Calculated properties

At the PET-OMAD-S (machine-learned potential) level, CaGa2Se2Te2 [Cccm] shows a softest optical mode frequency at q = 0 (negative if unstable) of 37.60 cm^-1, a Tr(κ_L)/3 at room temperature of 1.252 W/(m·K) and an average lattice thermal conductivity of the isotopically pure crystal at room temperature of 1.266 W/(m·K).
At the PET-OMat-S+D3(BJ) (machine-learned potential) level, BaS3 [#41] shows a softest optical mode frequency at q = 0 (negative if unstable) of 58.74 cm^-1.
At the Hartree-Fock+SOC level, HgLiAgSiTe4 [#82] shows a softest optical mode frequency at q = 0 (negative if unstable) of 33.51 cm^-1.
At the r2SCAN level, Ni2Fe3 [#12] shows a softest optical mode frequency at q = 0 (negative if unstable) of 106.5 cm^-1.